According to r²SCAN+rVV10, ordered LaSb0.75As0.25 (space group Pm-3m) has a computed bandgap of 0.00 eV.
According to HSE12s, Ga3Al2N2P3 (space group R3m) has a computed bandgap of 0.00 eV.
At the HSE06 level, Pb2SiGe2C (space group P3m1) shows a computed bandgap of 0.00 eV.
At the HSEsol level, K2CuGa3Se6 (space group C2/c) shows a computed bandgap of 2.36 eV.
According to r2SCAN, Fe5B3 (space group I4/mcm) has a computed bandgap of 0.00 eV.
At the r2SCAN level, Hf6TaN7 (space group R-3) shows a computed bandgap of 0.00 eV.
According to B3LYP, ordered Mg0.125Zn1.875GaO2N (space group P1) has a computed bandgap of 2.94 eV.
According to r²SCAN+rVV10, IrI2Br2 (space group P-1) has a computed bandgap of 0.91 eV.